Q: What does HSE06 + SOC give for electrons in scheelite-type BaWO4 in I41/a?
A: The thermoelectric power at 900 K and a carrier density of 1e+18 cm⁻³ is -820 μV K⁻¹, the thermoelectric power at 900 K and a carrier density of 1e+19 cm⁻³ is -622 μV K⁻¹, the thermoelectric power at 900 K and a carrier density of 1e+20 cm⁻³ is -424 μV K⁻¹ and the thermoelectric power at 900 K and a carrier density of 1e+21 cm⁻³ is -227 μV K⁻¹.

Task: estimate the r2SCAN+rVV10 result for AuGe$_2$RhS$_6$ in R$\bar{3}$m, no. 166.
Answer: computed band-gap energy 0.00 eV

Q: What does r2SCAN give for CoSb$_5$Zr$_{10}$ in I422, no. 97?
A: The zirconium 4d density of states at the Fermi energy per eV per zirconium atom is 0.67, the cobalt 3d density of states at the Fermi energy per eV per cobalt atom is 0.36, the antimony 5s density of states at the Fermi energy per eV per antimony atom is 0.008 and the antimony 5p density of states at the Fermi energy per eV per antimony atom is 0.080.

Task: estimate the r2SCAN result for a $\mathrm{C_{O}}$ center in amorphous O$_{0.4545}$Hf$_{0.1818}$Si$_{0.1818}$N$_{0.1818}$ (site-averaged, E$_F$ at VBM, referenced to graphite and molecular O$_2$) (remark: the same calculation in HSE06 failed its lab check in oxides; a learned potential made the glass).
Answer: ΔE$_f$ (charge state +2) 5.46 eV, ΔE$_f$ (charge state +1) 6.65 eV, ΔE$_f$ (charge state 0) 8.11 eV, ΔE$_f$ (charge state -1) 9.45 eV and ΔE$_f$ (charge state -2) 11.36 eV